DFT results

Sc$_{5}$GeBi$_{4}$ [I4/m]
functional: r2SCAN+rVV10
field gradient Vzz (Ge): 4.64 ×10²¹ V/m²
field gradient's asymmetry (Ge): 0.00
quadrupole coupling size (Ge): 22.0 MHz
highest NQR line (Ge): 3.67 MHz
field gradient Vzz (Bi): 5.69 ×10²¹ V/m²
field gradient's asymmetry (Bi): 0.14

La$_{4}$Ir$_{2}$F [Fd-3m]
functional: DFT-r2SCAN
field gradient Vzz (La): -9.15 ×10²¹ V/m²
field gradient's asymmetry (La): 0.00
quadrupole coupling size (La): 45.6 MHz
highest NQR line (La): 9.77 MHz
field gradient Vzz (F): 0.00 ×10²¹ V/m²

Mn$_{2}$GeTe$_{2}$F$_{2}$ [P-4m2]
functional: DFT-r2SCAN
field gradient Vzz (Mn): 1.39 ×10²¹ V/m²
field gradient's asymmetry (Mn): 0.22
quadrupole coupling size (Mn): 11.1 MHz
highest NQR line (Mn): 3.30 MHz
field gradient Vzz (Ge): -2.23 ×10²¹ V/m²
field gradient's asymmetry (Ge): 0.01

K2MnCr2Se6 [C2/m]
functional: r2SCAN+rVV10
field gradient Vzz (K): -2.41 ×10²¹ V/m²
field gradient's asymmetry (K): 0.05
quadrupole coupling size (K): 3.51 MHz
highest NQR line (K): 1.76 MHz
field gradient Vzz (Mn): 0.80 ×10²¹ V/m²
field gradient's asymmetry (Mn): 0.44

Na$_{3}$Ca(CO$_{3}$)(PO$_{4}$) [P2$_{1}$/m]
functional: DFT-r2SCAN
field gradient Vzz (P): 0.42 ×10²¹ V/m²
field gradient's asymmetry (P): 0.65

Ti$_{2}$Mn$_{4}$Ga$_{3}$ [C2/m]
functional: DFT-r2SCAN
field gradient Vzz (Ti): -3.19 ×10²¹ V/m²
field gradient's asymmetry (Ti): 0.44
quadrupole coupling size (Ti): 19.0 MHz
highest NQR line (Ti): 3.99 MHz

Rh$_{2}$Zn$_{2}$Ga [P4/mbm]
functional: DFT-r2SCAN
field gradient Vzz (Rh): -2.49 ×10²¹ V/m²
field gradient's asymmetry (Rh): 0.23
field gradient Vzz (Zn): -5.34 ×10²¹ V/m²
field gradient's asymmetry (Zn): 0.94
quadrupole coupling size (Zn): 15.8 MHz
highest NQR line (Zn): 4.21 MHz

cobalt metagermanate [C2/c]
functional: r2SCAN+U
field gradient Vzz (Ge): -10.0 ×10²¹ V/m²
field gradient's asymmetry (Ge): 0.41
quadrupole coupling size (Ge): 47.4 MHz
highest NQR line (Ge): 7.79 MHz

C$_{19}$H$_{18}$O [C2]
functional: r2SCAN+rVV10
field gradient Vzz (O): -17.5 ×10²¹ V/m²
field gradient's asymmetry (O): 0.15
quadrupole coupling size (O): 10.8 MHz
highest NQR line (O): 3.23 MHz

Li4MgPt2In [P-4m2]
functional: DFT-r2SCAN
field gradient Vzz (Mg): 0.30 ×10²¹ V/m²
field gradient's asymmetry (Mg): 0.00
quadrupole coupling size (Mg): 1.42 MHz
highest NQR line (Mg): 0.426 MHz

LuNbOs$_{2}$ [P4/mmm]
functional: DFT-r2SCAN
field gradient Vzz (Lu): -1.82 ×10²¹ V/m²
field gradient's asymmetry (Lu): 0.00
quadrupole coupling size (Lu): 154 MHz
highest NQR line (Lu): 32.9 MHz
field gradient Vzz (Nb): -1.15 ×10²¹ V/m²
field gradient's asymmetry (Nb): 0.00

Sc$_{8}$Sn$_{2}$Te [C2/m]
functional: DFT-r2SCAN
field gradient Vzz (Sn): -6.33 ×10²¹ V/m²
field gradient's asymmetry (Sn): 0.61
field gradient Vzz (Te): 13.1 ×10²¹ V/m²
field gradient's asymmetry (Te): 0.35

CaIn2SnO6 [R3]
functional: DFT-r2SCAN
field gradient Vzz (Ca): 2.27 ×10²¹ V/m²
field gradient's asymmetry (Ca): 0.00
quadrupole coupling size (Ca): 2.24 MHz
highest NQR line (Ca): 0.480 MHz
field gradient Vzz (Sn): 1.80 ×10²¹ V/m²
field gradient's asymmetry (Sn): 0.00

V4Mo3Ir [P4/mmm]
functional: DFT-r2SCAN
field gradient Vzz (V): 0.24 ×10²¹ V/m²
field gradient's asymmetry (V): 0.72
quadrupole coupling size (V): 0.299 MHz
highest NQR line (V): 0.061 MHz

Gd$_{3}$FeGaS$_{7}$ [P6$_{3}$]
functional: DFT-r2SCAN
field gradient Vzz (Gd): -11.9 ×10²¹ V/m²
field gradient's asymmetry (Gd): 0.40
quadrupole coupling size (Gd): 366 MHz
highest NQR line (Gd): 188 MHz
field gradient Vzz (Fe): 15.1 ×10²¹ V/m²
field gradient's asymmetry (Fe): 0.25

HfZrSb [Pnma]
functional: DFT-r2SCAN
field gradient Vzz (Hf): 9.56 ×10²¹ V/m²
field gradient's asymmetry (Hf): 0.57
quadrupole coupling size (Hf): 779 MHz
highest NQR line (Hf): 161 MHz
field gradient Vzz (Zr): 3.42 ×10²¹ V/m²
field gradient's asymmetry (Zr): 0.89